DFT-r2SCAN run on CsBS3O11 (P21/c) finished: rigidity modulus = 6.9 GPa, E = 17.4 GPa, Poisson ratio (ν) = 0.27, crystallographic density Dx = 2.80 g/cm³, bulk modulus of elasticity = 12.0 GPa, universal anisotropic index = 1.4